DFT results

TlSrSeBr in R3m by r²SCAN+rVV10 -> energy above hull 33 meV/atom, cohesive energy 3.77 eV/atom, density 5.54 g/cm³, formation energy with spin-orbit coupling -1.610 eV/atom
KBa2PaSe5 in Immm by r²SCAN+rVV10 -> energy above hull 66 meV/atom, cohesive energy 4.76 eV/atom, density 4.81 g/cm³, formation energy with spin-orbit coupling -1.909 eV/atom